Calculated properties

crystal	symmetry	theory	remark	result
CrFe₄Ir₄	I4/mmm	GGA-PBEsol	doubtful	unit cell volume (Z = 2) 223.0 Å³
Mg5Sc3	I4/mmm	vdW-DF2	-	unit cell volume 367.9 Å³; number of atoms in the cell 16
KGaSnS4	I-4	MACE-MPA-0 (machine-learned potential)	-	cell volume V (14 atoms) 415.9 Å³; volume per atom 29.71 Å³
Zn5HgSTe5	Cm	PET-OMat-S (machine-learned potential)	-	cell volume V (24 atoms) 696.2 Å³
MgTe	F-43m	GGA-PBEsol	-	unit cell volume (8 atoms) 266.5 Å³
Mn₂AlC	P6₃/mmc	r²SCAN	-	volume of the conventional unit cell 90.32 Å³; number of formula units Z 2
Ti₂Ni₂GeSi	Pmc2₁	GGA-PBE	-	volume of the unit cell 163.4 Å³; number of formula units Z 2
Mg	R3̄m	MACE-MPA-0 (machine-learned potential)	-	volume of the conventional unit cell (hexagonal axes, 9 atoms) 205.3 Å³
HgIn₂SnP₄	I4̄	HSE	-	cell volume V 408.2 Å³; number of atoms in the cell 16; volume per atom 25.51 Å³
TaNb2PO10	Pm	r²SCAN	-	unit-cell volume (14 atoms) 212.2 Å³
BaSrScGaO₅	Cc	r²SCAN	-	unit cell volume (36 atoms) 531.4 Å³
LiRuWO₆	Pbcn	HSE06+D3	-	unit cell volume 375.1 Å³; number of formula units Z 4
Zn₃TlFeO₆	R3m	r²SCAN	doubtful	volume of the unit cell (hexagonal axes) 407.0 Å³; number of formula units Z 3
ScNbN₂	P6₃/mmc	r²SCAN	-	unit cell volume 86.71 Å³; number of formula units Z 2
PbSnPo₂	R3̄m	HSE	-	volume of the conventional unit cell (hexagonal axes) 425.4 Å³; number of formula units Z 3; volume per atom 35.45 Å³
VWCP	R3m	RPBE	-	unit cell volume (hexagonal axes, Z = 3) 148.6 Å³
ordered FeSi₀.₇₅Ge₀.₂₅	Im3̄m	rMS-RPBEl	-	cell volume V (16 atoms) 170.6 Å³; volume per atom 10.66 Å³
Ta₄NiGe	I422	r²SCAN	-	cell volume V (Z = 2) 193.2 Å³
Dy₂CuAu	Fm3̄m	optPBE-vdW	-	conventional cell volume 367.4 Å³; number of atoms in the cell 16
cubic BP	-	GGA-PBEsol	-	conventional cell volume 92.80 Å³; number of formula units Z 4
beta-LiAg	Pm3̄m	SevenNet-0 (machine-learned potential)	-	volume of the conventional unit cell (2 atoms) 32.29 Å³
Cs₂SiF₆	Fm3̄m	GGA-PBEsol	-	conventional cell volume (Z = 4) 689.7 Å³
LuZnSn₂	P4/nmm	WC	-	unit cell volume (8 atoms) 173.7 Å³
Na₅CuF₈	Cmmm	r²SCAN	-	cell volume (Z = 2) 384.4 Å³